{"formula": "monoclinic manganese indium fluoride (Mn₃In₂F₈)", "sg": "C2/m", "xc": "r²SCAN+U+rVV10", "unit cell volume (Z = 2) [Å³]": 463.8}
{"formula": "trigonal In₂AuSn₂ intermetallic", "sg": "P3m1", "xc": "SOGGA", "unit cell volume (Z = 1) [Å³]": 125.6}
{"formula": "Y2FeS5", "sg": "Pnnm", "xc": "r²SCAN+rVV10", "unit cell volume [Å³]": 619.5, "number of formula units Z": 4}
{"formula": "orthorhombic YHfTiIr₂ intermetallic", "sg": "F222", "xc": "HSE06", "unit cell volume (20 atoms) [Å³]": 408.3}
{"formula": "MgCdTe2", "sg": "I-42d", "xc": "PBEsol", "unit cell volume [Å³]": 541.3, "number of formula units Z": 4, "volume per atom [Å³]": 33.83}
{"formula": "Sc3HfN4", "sg": "Cmmm", "xc": "r2SCAN", "unit cell volume (Z = 2) [Å³]": 183.0}
{"formula": "BaZr(BO3)2", "sg": "P21/m", "xc": "r2SCAN", "unit cell volume [Å³]": 243.2, "number of formula units Z": 2}
{"formula": "tetragonal strontium palladium copper antimonide (Sr₂Pd₃CuSb₄)", "sg": "P-4m2", "xc": "r2SCAN", "unit cell volume [Å³]": 232.7, "number of formula units Z": 1}